Calculated properties

Calculations on YZr4Ru5 in P4/mmm with r2SCAN yield a shear modulus of 81.2 GPa, a Young's modulus of 210 GPa, a Poisson ratio of 0.30, a density of 8.95 g/cm³, a hydrostatic bulk modulus of 171 GPa and a universal anisotropy index of 0.49.

Calculations on Rb2CuRhCl6 in Fm-3m with r2SCAN yield a shear modulus of 15.9 GPa, a Young's modulus of 42.7 GPa, a Poisson ratio of 0.34, a density of 3.93 g/cm³, a hydrostatic bulk modulus of 44.2 GPa and a universal anisotropy index of 0.99.

With r2SCAN, we obtain for La2Pd4Zn5 in Fmmm a shear modulus of 33.1 GPa, a Young's modulus of 89.4 GPa, a Poisson ratio of 0.35, a density of 8.22 g/cm³, a hydrostatic bulk modulus of 98.6 GPa and a universal anisotropy index of 0.21.

Calculations on SrMg2ZnF8 in Cmmm with r2SCAN yield a shear modulus of 33.7 GPa, a Young's modulus of 89.8 GPa, a Poisson ratio of 0.33, a density of 3.78 g/cm³, a hydrostatic bulk modulus of 88.6 GPa and a universal anisotropy index of 3.2.

With r2SCAN, we obtain for Y4Ag2AuAl in R-3m a shear modulus of 28.5 GPa, a Young's modulus of 76.1 GPa, a Poisson ratio of 0.33, a density of 6.98 g/cm³, a hydrostatic bulk modulus of 76.3 GPa and a universal anisotropy index of 0.75.

With r2SCAN, we obtain for Sc2Ru2Al in Immm a shear modulus of 34.8 GPa, a Young's modulus of 96.0 GPa, a Poisson ratio of 0.38, a density of 6.04 g/cm³, a hydrostatic bulk modulus of 129 GPa and a universal anisotropy index of 1.5.

Calculations on MgFeSiO4 olivine with r2SCAN+U yield a shear modulus of 68.3 GPa, a Young's modulus of 175 GPa, a Poisson ratio of 0.28, a density of 3.83 g/cm³, a hydrostatic bulk modulus of 133 GPa and a universal anisotropy index of 0.26.

Calculations on AgSbS in Pnma with r2SCAN+rVV10 yield a shear modulus of 10.0 GPa, a Young's modulus of 28.2 GPa, a Poisson ratio of 0.41, a density of 5.45 g/cm³, a hydrostatic bulk modulus of 49.7 GPa and a universal anisotropy index of 3.4.